Computed values

Calculations on InScN2 (space group P3m1) with SevenNet-0 (machine-learned potential) yield a volume of the unit cell (8 atoms) of 122.0 Å³ and a volume per atom of 15.25 Å³.

Calculations on Mg3TiO4 (space group I4/mmm) with r2SCAN+U yield a volume of the unit cell (Z = 2) of 157.0 Å³ and a volume per atom of 9.810 Å³.

With MACE-MPA-0 (machine-learned potential), we obtain for CaPbO2 (space group Pmma) a volume of the unit cell (8 atoms) of 137.0 Å³ and a volume per atom of 17.13 Å³.

Calculations on ScTiSi (space group P4/nmm) with PET-OMat-S (machine-learned potential) yield a volume of the unit cell (Z = 2) of 109.0 Å³.

With r²SCAN, we obtain for Ag2GaAl2 (space group P-3m1) a volume of the unit cell of 89.92 Å³ and a number of atoms in the cell of 5.

With r2SCAN+D3(BJ), we obtain for HfZr5C6 (space group P6/mmm) a volume of the unit cell (12 atoms) of 161.2 Å³.

With r²SCAN, we obtain for Ti14TaNb (space group Amm2) a volume of the unit cell (32 atoms) of 559.7 Å³.

Calculations on Cr (space group Im-3m) with PBEsol yield a volume of the unit cell (2 atoms) of 22.30 Å³.

Calculations on Rb4P2S6 (space group P21/c) with r2SCAN+rVV10 yield a volume of the unit cell (48 atoms) of 1423 Å³.

With LDA, we obtain for FePdNi6 (space group P4/mmm) a volume of the unit cell of 85.61 Å³ and a number of formula units Z of 1.

With PET-MAD-S 1.6 (machine-learned potential), we obtain for Hg2PoTe (space group P4/mmm) a volume of the unit cell (4 atoms) of 117.4 Å³.

With PBEsol, we obtain for Be2HgZnS4 (space group R3m) a volume of the unit cell (hexagonal axes) of 429.9 Å³ and a number of formula units Z of 3.

With r²SCAN, we obtain for Zr3Al4C6 (space group R-3m) a volume of the unit cell (hexagonal axes) of 475.0 Å³ and a number of formula units Z of 3.

With r2SCAN+rVV10, we obtain for Tl7Sm6InSe14 (space group R-3) a volume of the unit cell (hexagonal axes, Z = 3) of 2467 Å³.

With PET-OMat-S (machine-learned potential), we obtain for EuNiCu2 (space group R3m) a volume of the unit cell (hexagonal axes, 12 atoms) of 219.2 Å³.

With r2SCAN+rVV10, we obtain for Sc(SCN)S (space group P21/m) a volume of the unit cell of 199.1 Å³ and a number of formula units Z of 2.